DFT results

Ta₂RhSi₂ [C2/m, No. 12] by r2SCAN => unscreened free-electron (Drude) plasma energy 2.69 eV, lowest unscreened intraband plasma energy over electric-field directions 2.52 eV, first (lowest) plasmon energy 21.42 eV, total solar absorptance of an opaque surface 45 %, luminous transmittance T_lum for a 10 nm thin film 21 %, spectral width of the hyperbolic regime 0.00 eV